Crystal, Symmetry, Case, Theory, Result
perovskite lanthanum tungsten nitride, -, T = 600 K, r2SCAN, phonon thermal conductivity 4.0 W/(m K); lattice thermal conductivity without isotope scattering 4.0 W/(m K); lattice thermal conductivity including grain-boundary scattering (100 nm grains) 3.5 W/(m K); thermal diffusivity of the lattice 1.4 mm²/s; volumetric heat capacity at constant volume 2.94 MJ/(m³ K); anharmonic phonon line width in % of frequency (heat-capacity-weighted average) 4.1
RhVO4, Cmcm, at 300 K, r2SCAN, phonon thermal conductivity 34 W/(m K); lattice thermal conductivity without isotope scattering 34 W/(m K); lattice thermal conductivity including grain-boundary scattering (100 nm grains) 15 W/(m K); thermal diffusivity of the lattice 14 mm²/s; volumetric heat capacity at constant volume 2.45 MJ/(m³ K); anharmonic phonon line width in % of frequency (heat-capacity-weighted average) 0.69
gallium(II) sulfide, "P-6m2, no. 187", T = 600 K, r²SCAN+rVV10, lattice thermal conductivity along the a axis 18 W/(m K); phonon thermal conductivity along b 18 W/(m K); phonon thermal conductivity parallel to c 1.1 W/(m K)
Se₂F, "P1, no. 1", T = 300 K, r²SCAN+rVV10, phonon thermal conductivity 0.60 W/(m K); lattice thermal conductivity without isotope scattering 0.60 W/(m K); lattice thermal conductivity including grain-boundary scattering (100 nm grains) 0.55 W/(m K); thermal diffusivity of the lattice 0.35 mm²/s; volumetric heat capacity at constant volume 1.73 MJ/(m³ K); anharmonic phonon line width in % of frequency (heat-capacity-weighted average) 5.3
Ba₂CuO₂Cl, "R-3m, no. 166", T = 300 K, r2SCAN, phonon thermal conductivity 3.6 W/(m K); lattice thermal conductivity without isotope scattering 3.6 W/(m K); lattice thermal conductivity including grain-boundary scattering (100 nm grains) 2.7 W/(m K); thermal diffusivity of the lattice 2.4 mm²/s; volumetric heat capacity at constant volume 1.48 MJ/(m³ K); anharmonic phonon line width in % of frequency (heat-capacity-weighted average) 2.6
GdTa3O9, C2/m, at 600 K, r2SCAN, lattice thermal conductivity along the a axis 2.6 W/(m K); phonon thermal conductivity along b 3.3 W/(m K); phonon thermal conductivity parallel to c 2.6 W/(m K)
Ti(TeO3)2, P21/c, at 300 K, r2SCAN, lattice thermal conductivity along the a axis 1.7 W/(m K); phonon thermal conductivity along b 1.6 W/(m K); phonon thermal conductivity parallel to c 1.1 W/(m K)
CaZn₂WN₄, "Pmn2₁, no. 31", T = 600 K, r2SCAN, phonon thermal conductivity 4.9 W/(m K); lattice thermal conductivity without isotope scattering 4.9 W/(m K); lattice thermal conductivity including grain-boundary scattering (100 nm grains) 3.3 W/(m K); thermal diffusivity of the lattice 1.7 mm²/s; volumetric heat capacity at constant volume 2.83 MJ/(m³ K); anharmonic phonon line width in % of frequency (heat-capacity-weighted average) 3.8
PtP₂S₆, "R3, no. 146", T = 300 K, r²SCAN+rVV10, phonon thermal conductivity 11 W/(m K); lattice thermal conductivity without isotope scattering 11 W/(m K); lattice thermal conductivity including grain-boundary scattering (100 nm grains) 4.9 W/(m K); thermal diffusivity of the lattice 6.5 mm²/s; volumetric heat capacity at constant volume 1.68 MJ/(m³ K); anharmonic phonon line width in % of frequency (heat-capacity-weighted average) 0.64
AgSiF₆, "P-1, no. 2", T = 600 K, r2SCAN, lattice thermal conductivity along the a axis 1.9 W/(m K); phonon thermal conductivity along b 1.4 W/(m K); phonon thermal conductivity parallel to c 2.2 W/(m K)
BaPdPtO₆, "P312, no. 149", T = 300 K, r2SCAN, lattice thermal conductivity along the a axis 7.4 W/(m K); phonon thermal conductivity along b 7.4 W/(m K); phonon thermal conductivity parallel to c 3.1 W/(m K)
strontium manganese pyrophosphate, "P2₁/c, no. 14", T = 300 K, r²SCAN+U, phonon thermal conductivity 2.1 W/(m K); lattice thermal conductivity without isotope scattering 2.1 W/(m K); lattice thermal conductivity including grain-boundary scattering (100 nm grains) 1.7 W/(m K); thermal diffusivity of the lattice 1.0 mm²/s; volumetric heat capacity at constant volume 2.11 MJ/(m³ K); anharmonic phonon line width in % of frequency (heat-capacity-weighted average) 2.3
La₂ScCrS₆, "P2₁/c, no. 14", T = 300 K, r2SCAN, lattice thermal conductivity along the a axis 2.3 W/(m K); phonon thermal conductivity along b 2.9 W/(m K); phonon thermal conductivity parallel to c 2.9 W/(m K)
ZnIrTaO₆, "P4₂nm, no. 102", T = 300 K, r2SCAN, phonon thermal conductivity 5.4 W/(m K); lattice thermal conductivity without isotope scattering 5.4 W/(m K); lattice thermal conductivity including grain-boundary scattering (100 nm grains) 3.7 W/(m K); thermal diffusivity of the lattice 1.9 mm²/s; volumetric heat capacity at constant volume 2.84 MJ/(m³ K); anharmonic phonon line width in % of frequency (heat-capacity-weighted average) 2.4
magnesium diselenite, "Pbcn, no. 60", T = 600 K, r2SCAN, phonon thermal conductivity 1.7 W/(m K); lattice thermal conductivity without isotope scattering 1.7 W/(m K); lattice thermal conductivity including grain-boundary scattering (100 nm grains) 1.5 W/(m K); thermal diffusivity of the lattice 0.60 mm²/s; volumetric heat capacity at constant volume 2.84 MJ/(m³ K); anharmonic phonon line width in % of frequency (heat-capacity-weighted average) 5.1
Fe2O2(TeO3), P21/c, at 600 K, r²SCAN+U, lattice thermal conductivity along the a axis 2.5 W/(m K); phonon thermal conductivity along b 2.5 W/(m K); phonon thermal conductivity parallel to c 2.4 W/(m K)
Y₄Zr₃O₁₂, "P-1, no. 2", T = 600 K, r2SCAN, lattice thermal conductivity along the a axis 3.4 W/(m K); phonon thermal conductivity along b 3.9 W/(m K); phonon thermal conductivity parallel to c 3.0 W/(m K)
Cs₂Ag₂HfS₄, "C222, no. 21", T = 300 K, r²SCAN+rVV10, lattice thermal conductivity along the a axis 0.72 W/(m K); phonon thermal conductivity along b 0.46 W/(m K); phonon thermal conductivity parallel to c 0.86 W/(m K)
GaRuF₆, "R-3, no. 148", T = 600 K, r2SCAN, lattice thermal conductivity along the a axis 5.5 W/(m K); phonon thermal conductivity along b 5.5 W/(m K); phonon thermal conductivity parallel to c 7.7 W/(m K)
SrLaMgRuO6, Pc, at 600 K, r2SCAN, phonon thermal conductivity 2.0 W/(m K); lattice thermal conductivity without isotope scattering 2.0 W/(m K); lattice thermal conductivity including grain-boundary scattering (100 nm grains) 1.7 W/(m K); thermal diffusivity of the lattice 0.62 mm²/s; volumetric heat capacity at constant volume 3.17 MJ/(m³ K); anharmonic phonon line width in % of frequency (heat-capacity-weighted average) 5.7
Ba₂YFeO₅, "P2₁/c, no. 14", T = 300 K, r²SCAN+U, phonon thermal conductivity 2.0 W/(m K); lattice thermal conductivity without isotope scattering 2.0 W/(m K); lattice thermal conductivity including grain-boundary scattering (100 nm grains) 1.5 W/(m K); thermal diffusivity of the lattice 0.94 mm²/s; volumetric heat capacity at constant volume 2.09 MJ/(m³ K); anharmonic phonon line width in % of frequency (heat-capacity-weighted average) 3.7
strontium lutetium oxide, "Cmcm, no. 63", T = 300 K, r2SCAN, lattice thermal conductivity along the a axis 12 W/(m K); phonon thermal conductivity along b 7.9 W/(m K); phonon thermal conductivity parallel to c 6.3 W/(m K)
Cu₂FeGeS₄, "I-42m, no. 121", T = 300 K, r2SCAN, phonon thermal conductivity 9.3 W/(m K); lattice thermal conductivity without isotope scattering 9.4 W/(m K); lattice thermal conductivity including grain-boundary scattering (100 nm grains) 3.9 W/(m K); thermal diffusivity of the lattice 4.6 mm²/s; volumetric heat capacity at constant volume 2.03 MJ/(m³ K); anharmonic phonon line width in % of frequency (heat-capacity-weighted average) 2.3
lithium zinc phosphate, "Pna2₁, no. 33", T = 600 K, r2SCAN, lattice thermal conductivity along the a axis 2.9 W/(m K); phonon thermal conductivity along b 3.6 W/(m K); phonon thermal conductivity parallel to c 3.4 W/(m K)
BiMgO(AsO₄), "P-1, no. 2", T = 300 K, r2SCAN, phonon thermal conductivity 4.4 W/(m K); lattice thermal conductivity without isotope scattering 4.4 W/(m K); lattice thermal conductivity including grain-boundary scattering (100 nm grains) 2.8 W/(m K); thermal diffusivity of the lattice 1.9 mm²/s; volumetric heat capacity at constant volume 2.34 MJ/(m³ K); anharmonic phonon line width in % of frequency (heat-capacity-weighted average) 2.1
Ba2GeSe4, P21/m, at 300 K, r²SCAN+rVV10, phonon thermal conductivity 0.67 W/(m K); lattice thermal conductivity without isotope scattering 0.68 W/(m K); lattice thermal conductivity including grain-boundary scattering (100 nm grains) 0.56 W/(m K); thermal diffusivity of the lattice 0.52 mm²/s; volumetric heat capacity at constant volume 1.30 MJ/(m³ K); anharmonic phonon line width in % of frequency (heat-capacity-weighted average) 4.0
AgCuAl₂Se₄, "I-42m, no. 121", T = 300 K, r2SCAN, phonon thermal conductivity 2.3 W/(m K); lattice thermal conductivity without isotope scattering 2.3 W/(m K); lattice thermal conductivity including grain-boundary scattering (100 nm grains) 1.5 W/(m K); thermal diffusivity of the lattice 1.4 mm²/s; volumetric heat capacity at constant volume 1.66 MJ/(m³ K); anharmonic phonon line width in % of frequency (heat-capacity-weighted average) 3.1
lanthanum borogermanate, "P3₁, no. 144", T = 300 K, r2SCAN, phonon thermal conductivity 3.4 W/(m K); lattice thermal conductivity without isotope scattering 3.4 W/(m K); lattice thermal conductivity including grain-boundary scattering (100 nm grains) 2.5 W/(m K); thermal diffusivity of the lattice 1.5 mm²/s; volumetric heat capacity at constant volume 2.27 MJ/(m³ K); anharmonic phonon line width in % of frequency (heat-capacity-weighted average) 2.1
BiMgVO₅, "P2₁/c, no. 14", T = 600 K, r2SCAN, lattice thermal conductivity along the a axis 1.8 W/(m K); phonon thermal conductivity along b 1.6 W/(m K); phonon thermal conductivity parallel to c 1.8 W/(m K)
zinc sulfide, "P3m1, no. 156", T = 600 K, r2SCAN, phonon thermal conductivity 12 W/(m K); lattice thermal conductivity without isotope scattering 13 W/(m K); lattice thermal conductivity including grain-boundary scattering (100 nm grains) 5.9 W/(m K); thermal diffusivity of the lattice 6.0 mm²/s; volumetric heat capacity at constant volume 2.06 MJ/(m³ K); anharmonic phonon line width in % of frequency (heat-capacity-weighted average) 4.0
rhodium trifluoride, "R-3c, no. 167", T = 600 K, r2SCAN, lattice thermal conductivity along the a axis 9.6 W/(m K); phonon thermal conductivity along b 9.6 W/(m K); phonon thermal conductivity parallel to c 15 W/(m K)
Rb2TlBi, P21/m, at 300 K, r²SCAN+rVV10, phonon thermal conductivity 0.58 W/(m K); lattice thermal conductivity without isotope scattering 0.58 W/(m K); lattice thermal conductivity including grain-boundary scattering (100 nm grains) 0.44 W/(m K); thermal diffusivity of the lattice 0.63 mm²/s; volumetric heat capacity at constant volume 0.92 MJ/(m³ K); anharmonic phonon line width in % of frequency (heat-capacity-weighted average) 4.6